Computed values

PuK6O6 (No. 148)
functional: r²SCAN+U
μ_0M_s: 0.096 T

Al9Mn2Sr (No. 191)
functional: PBEsol+SOC
density of states within about 0.4 eV of the Fermi energy: 0.487 states/eV per atom
largest atomic spin magnetic moment: 1.392 μB
largest orbital moment magnitude on any atom: 0.015 μB

ordered Hf0.5Zr0.5W2 (No. 216)
functional: derived from Eliashberg theory (on r²SCAN's linear response, with PBEsol's spin-orbit correction)
pair-breaking current density in the absence of defects: 0.00 MA/cm²

Rb2SeBr4 (No. 139), +2% biaxial strain in the (110) plane, other dimensions held
functional: DFT-r2SCAN
lowest zone-centre optic mode frequency (negative when imaginary): 28.59 cm⁻¹
mean electronic dielectric constant ε∞: 3.080
direction-averaged n(0): 1.755

LiTl2SbO6 (R3)
functional: DFT-r2SCAN
energy above the convex hull: 29 meV per atom
atomisation energy per atom: 3.82 eV atom⁻¹
mass density: 8.43 g cm⁻³
formation energy E_f calculated with spin–orbit coupling (SOC): -1.266 eV atom⁻¹

MgAs2P2 (No. 14)
functional: BEEF-vdW
calculated electronic band gap: 0.3 eV

Sn2Ba2Sb2As (No. 12), 119Sn nuclear gamma resonance (NGR) spectrum
functional: r²SCAN+rVV10
isomer shift at Sn nuclei (CaSnO3 or SnO2 standard): 2.48 mm/s
Sn quadrupole splitting: -0.49 mm/s
principal component of the electric field gradient at the tin site: 5.81 ×10²¹ V/m²
(Vxx − Vyy)/Vzz at the Sn site: 0.23

Zn3Mg3S2Se4 (No. 8), +1% uniaxial strain along [010]
functional: DFT-HSE06
average volume per atom: 24 Å³ per atom